AlGa2Zr2 (No. 43) by DFT-r2SCAN -> convex hull distance ΔE_hull 0.0 meV per atom, cohesion energy 4.81 eV atom⁻¹, DOS(EF) 0.52 per eV per atom, γ_band 6.15 mJ/(mol K²), ρ 6.41 g/cm^3
La2RhPd3P4 (P-4m2) by DFT-r2SCAN -> convex hull distance ΔE_hull 96 meV per atom, cohesion energy 4.98 eV atom⁻¹, DOS(EF) 0.41 per eV per atom, γ_band 9.5 mJ/(mol K²), ρ 7.70 g/cm^3
IrMg6 (No. 63) by DFT-r2SCAN -> convex hull distance ΔE_hull 42 meV per atom, cohesion energy 2.68 eV atom⁻¹, DOS(EF) 0.44 per eV per atom, γ_band 7.21 mJ/(mol K²), ρ 3.97 g/cm^3, formation energy with SOC -0.185 eV atom⁻¹
EuSrTl2 (No. 123) by DFT-r2SCAN -> convex hull distance ΔE_hull 0.0 meV per atom, cohesion energy 2.56 eV atom⁻¹, DOS(EF) 0.60 per eV per atom, γ_band 5.64 mJ/(mol K²), ρ 8.33 g/cm^3, formation energy with SOC -0.580 eV atom⁻¹
CaGe2MgNi (No. 119) by DFT-r2SCAN -> convex hull distance ΔE_hull 92 meV per atom, cohesion energy 3.69 eV atom⁻¹, DOS(EF) 0.38 per eV per atom, γ_band 4.45 mJ/(mol K²), ρ 4.82 g/cm^3
TaMo15 (Pm-3m) by DFT-r2SCAN -> convex hull distance ΔE_hull 0.0 meV per atom, cohesion energy 5.81 eV atom⁻¹, DOS(EF) 0.45 per eV per atom, γ_band 17.1 mJ/(mol K²), ρ 10.67 g/cm^3, formation energy with SOC -0.037 eV atom⁻¹
Ba3Zn9In2 (Immm) by DFT-r2SCAN -> convex hull distance ΔE_hull 145 meV per atom, cohesion energy 1.93 eV atom⁻¹, DOS(EF) 0.46 per eV per atom, γ_band 15.1 mJ/(mol K²), ρ 6.25 g/cm^3
pyrite-type PdN2 (Pa-3) by DFT-r2SCAN -> convex hull distance ΔE_hull 433 meV per atom, cohesion energy 4.14 eV atom⁻¹, DOS(EF) 0.04 per eV per atom, γ_band 0.27 mJ/(mol K²), ρ 7.02 g/cm^3